DFT results

compound, symmetry, functional, result
ordered ZnSe0.25S0.75, R3m, DFT (r2SCAN), Froehlich coupling parameter of the electron polaron 0.497; polaronic binding energy of a conduction electron 20 meV; polaron-renormalized electron effective mass 0.20 m_e; effective LO phonon energy ħω_LO 39 meV
Bi1 O6 P1 Zn2, Pnma, DFT (r2SCAN), Froehlich coupling parameter of the electron polaron 3.53; polaronic binding energy of a conduction electron 186 meV; polaron-renormalized electron effective mass 3.0 m_e; Fröhlich polaron coupling constant for holes 4.32; hole polaron binding energy 230 meV; effective LO phonon energy ħω_LO 50 meV
AgBO2 (silver metaborate), I-42d, DFT (r2SCAN), Froehlich coupling parameter of the electron polaron 1.39; polaronic binding energy of a conduction electron 116 meV; polaron-renormalized electron effective mass 0.62 m_e; effective LO phonon energy ħω_LO 82 meV
CaTiF6 (calcium hexafluorotitanate), R-3, DFT (r2SCAN), Froehlich coupling parameter of the electron polaron 14.4; Fröhlich polaron coupling constant for holes 17.0; effective LO phonon energy ħω_LO 61 meV
Ca2 Li2 O13 Si5, P-1, DFT (r2SCAN), Froehlich coupling parameter of the electron polaron 2.72; polaronic binding energy of a conduction electron 190 meV; polaron-renormalized electron effective mass 0.92 m_e; Fröhlich polaron coupling constant for holes 16.9; effective LO phonon energy ħω_LO 67 meV
Cu1 S2 Tb1, P2_1/c, DFT (r2SCAN), Froehlich coupling parameter of the electron polaron 0.865; polaronic binding energy of a conduction electron 28 meV; polaron-renormalized electron effective mass 0.49 m_e; Fröhlich polaron coupling constant for holes 1.05; hole polaron binding energy 34 meV; m_pol (holes) 0.70 m_e
B2 F2 O3 Sn1, P31m, DFT (r2SCAN), Froehlich coupling parameter of the electron polaron 3.91; polaronic binding energy of a conduction electron 234 meV; polaron-renormalized electron effective mass 2.9 m_e; Fröhlich polaron coupling constant for holes 4.74; hole polaron binding energy 287 meV; m_pol (holes) 6.5 m_e
B2 N4 Sr3, Pm-3m, DFT (r2SCAN), Froehlich coupling parameter of the electron polaron 2.12; polaronic binding energy of a conduction electron 98 meV; polaron-renormalized electron effective mass 0.59 m_e; Fröhlich polaron coupling constant for holes 3.20; hole polaron binding energy 150 meV; m_pol (holes) 1.9 m_e